First-principles data

compound & symmetry & method & result \\
\hline
cubic rubidium thallium ruthenium fluoride (RbTlRuF6) & F-43m & r²SCAN & cell volume 622.5 Å³; number of atoms in the cell 36 \\
orthorhombic yttrium nickel silicide (YNi2Si) & Pnma & r²SCAN & volume of the unit cell (16 atoms) 240.6 Å³; volume per atom 15.04 Å³ \\
orthorhombic potassium strontium vanadium oxide (KSrVO4) & Pnma & r2SCAN+rVV10 & cell volume (28 atoms) 423.4 Å³ \\
rhombohedral magnesium cadmium sulfide (MgCdS2) & R-3m & LDA & volume of the unit cell (hexagonal axes, 12 atoms) 274.8 Å³ \\
Li2PaWO6 & P-1 & r²SCAN & cell volume 117.2 Å³; number of atoms in the cell 10 \\
tetragonal lead telluride (PbTe2) & I4/mcm & GGA-PBEsol & unit cell volume 385.3 Å³; number of formula units Z 4 \\
hexagonal scandium titanium boride (ScTi2B6) & P6/mmm & r²SCAN & cell volume V (Z = 1) 80.91 Å³; volume per atom 8.990 Å³ \\
trigonal magnesium silver chloride (MgAgCl3) & P-31m & LDA & unit cell volume (Z = 2) 209.8 Å³ \\
tetragonal strontium zirconium titanium oxide (Sr2ZrTiO6) & P4/mmm & AM05 & volume of the unit cell 130.2 Å³; number of formula units Z 1 \\
trigonal CaBeSbH & P3m1 & r²SCAN & unit-cell volume (4 atoms) 69.67 Å³ \\
rhombohedral Nb-Ta-Mo compound Nb3Ta2Mo2 & R-3m & PET-OMat-S (machine-learned potential) & cell volume V (hexagonal axes) 366.7 Å³; number of atoms in the cell 21; volume per atom 17.46 Å³ \\
NaIn4Br5 & Immm & r2SCAN+rVV10 & unit-cell volume (20 atoms) 608.8 Å³ \\
rhombohedral Mg-Cu-Ag compound Mg2Cu7Ag3 & R-3m & r²SCAN & cell volume V (hexagonal axes, 36 atoms) 531.4 Å³ \\
rhombohedral rubidium lanthanum sulfide (RbLaS2) & R-3m & r2SCAN+rVV10 & volume of the conventional unit cell (hexagonal axes, Z = 3) 364.2 Å³ \\
monoclinic tantalum oxide (Ta6O) & C2/m & HSE & unit cell volume 458.3 Å³; number of atoms in the cell 28 \\
rhombohedral magnesium titanium tin oxide (Mg2TiSnO6) & R3 & GGA-PBEsol & conventional cell volume (hexagonal axes) 323.7 Å³; number of formula units Z 3 \\
trigonal cobalt nickel silicide (Co2NiSi6) & P-3m1 & GGA-PBEsol & unit-cell volume 113.3 Å³; number of atoms in the cell 9 \\
Y2Ag2In3 & C2/m & r²SCAN & cell volume 328.2 Å³; number of formula units Z 2 \\
tetragonal lanthanum iron aluminum oxide (La2FeAlO6) & P4/mmm & PET-OMat-S (machine-learned potential) & volume of the conventional unit cell (Z = 1) 113.2 Å³ \\
La6PSb5 & C2/m & MACE-MPA-0 (machine-learned potential) & unit cell volume 814.5 Å³; number of atoms in the cell 24 \\
monoclinic Ta2Nb2Cr6CoNi & P2/m & HSE & unit cell volume (Z = 1) 158.5 Å³ \\
orthorhombic TlAuBrCl & Ima2 & r²SCAN & conventional cell volume (16 atoms) 484.2 Å³; volume per atom 30.26 Å³ \\
NbW2Ge2Si4 & I4mm & r²SCAN & unit cell volume (18 atoms) 257.8 Å³; volume per atom 14.32 Å³ \\
trigonal In2Ga2NSb3 & P3m1 & PET-MAD-S 1.6 (machine-learned potential) & unit cell volume 213.2 Å³; number of formula units Z 1 \\
monoclinic IBr3Cl4 & Pm & HSE06+D3(BJ) & cell volume V (8 atoms) 270.1 Å³ \\
SrGaSn & P-6m2 & LDA & cell volume (Z = 2) 159.8 Å³ \\
trigonal CdBe7S5Se3 & P3m1 & r²SCAN & unit-cell volume 266.5 Å³; number of atoms in the cell 16 \\
monoclinic Mg-Pd-Al compound Mg2Pd8Al & C2/m & r²SCAN & unit cell volume (22 atoms) 330.9 Å³ \\
monoclinic cobalt nickel gallium germanide (CoNiGaGe) & P21 & r²SCAN & unit cell volume (8 atoms) 96.88 Å³; volume per atom 12.11 Å³ \\
PbS & P63mc & rev-vdW-DF2 & unit cell volume 235.4 Å³; number of formula units Z 4 \\
orthorhombic Hf-Zr-Ir-W compound HfZrIr2W2 & Imm2 & optB88-vdW & unit cell volume 211.6 Å³; number of atoms in the cell 12 \\
monoclinic yttrium aluminum silicide (Y2Al3Si2) & C2/m & GGA-PBEsol & cell volume 261.2 Å³; number of atoms in the cell 14 \\